Simulation summary

V4GeSiN2 [P-6m2]; DFT (r2SCAN); main component V$_{zz}$ of the EFG tensor at Ge -19.2 ×10²¹ V/m²; quadrupole asymmetry parameter for germanium 0.00; magnitude of C$_{Q}$(Ge) 91.1 MHz; Ge NQR frequency ν$_{NQR}$ (highest line) 15.2 MHz; main component V$_{zz}$ of the EFG tensor at Si -7.49 ×10²¹ V/m²; quadrupole asymmetry parameter for silicon 0.00
LaNiGa2Al4 [P4/mmm]; DFT (r2SCAN); main component V$_{zz}$ of the EFG tensor at La 7.61 ×10²¹ V/m²; quadrupole asymmetry parameter for lanthanum 0.00; magnitude of C$_{Q}$(La) 37.9 MHz; La NQR frequency ν$_{NQR}$ (highest line) 8.12 MHz; main component V$_{zz}$ of the EFG tensor at Ni -0.23 ×10²¹ V/m²; quadrupole asymmetry parameter for nickel 0.00
orthorhombic Ga$_{5}$Ir$_{6}$Ni [Immm, orthorhombic]; DFT (r2SCAN); main component V$_{zz}$ of the EFG tensor at Ni -4.82 ×10²¹ V/m²; quadrupole asymmetry parameter for nickel 0.93; magnitude of C$_{Q}$(Ni) 18.9 MHz; Ni NQR frequency ν$_{NQR}$ (highest line) 10.7 MHz
monoclinic C$_{14}$H$_{12}$ClCoN$_{11}$ [P2$_{1}$, monoclinic]; r2SCAN+rVV10; main component V$_{zz}$ of the EFG tensor at Co -12.9 ×10²¹ V/m²; quadrupole asymmetry parameter for cobalt 0.76; magnitude of C$_{Q}$(Co) 131 MHz; Co NQR frequency ν$_{NQR}$ (highest line) 26.5 MHz; main component V$_{zz}$ of the EFG tensor at Cl -3.94 ×10²¹ V/m²; quadrupole asymmetry parameter for chlorine 0.63
tetragonal Rh$_{4}$Mg$_{2}$La$_{2}$B [I4/mmm, tetragonal]; DFT (r2SCAN); main component V$_{zz}$ of the EFG tensor at La -7.67 ×10²¹ V/m²; quadrupole asymmetry parameter for lanthanum 0.00; magnitude of C$_{Q}$(La) 38.2 MHz; La NQR frequency ν$_{NQR}$ (highest line) 8.19 MHz; main component V$_{zz}$ of the EFG tensor at Mg -0.40 ×10²¹ V/m²; quadrupole asymmetry parameter for magnesium 0.00
Mg2Ni12P7 [P-3]; DFT (r2SCAN); main component V$_{zz}$ of the EFG tensor at Mg -0.34 ×10²¹ V/m²; quadrupole asymmetry parameter for magnesium 0.00; magnitude of C$_{Q}$(Mg) 1.65 MHz; Mg NQR frequency ν$_{NQR}$ (highest line) 0.495 MHz
cubic CeLiFr$_{2}$Br$_{6}$ [Fm$\bar{3}$m, cubic]; r2SCAN+U; main component V$_{zz}$ of the EFG tensor at Fr 0.00 ×10²¹ V/m²; main component V$_{zz}$ of the EFG tensor at Li 0.00 ×10²¹ V/m²; main component V$_{zz}$ of the EFG tensor at Ce 0.00 ×10²¹ V/m²; main component V$_{zz}$ of the EFG tensor at Br 7.78 ×10²¹ V/m²; quadrupole asymmetry parameter for bromine 0.00; magnitude of C$_{Q}$(Br) 58.1 MHz
tetragonal Ru$_{2}$NiScB [P4/mmm, tetragonal]; DFT (r2SCAN); main component V$_{zz}$ of the EFG tensor at B 0.19 ×10²¹ V/m²; quadrupole asymmetry parameter for boron 0.00; magnitude of C$_{Q}$(B) 0.191 MHz; B NQR frequency ν$_{NQR}$ (highest line) 0.096 MHz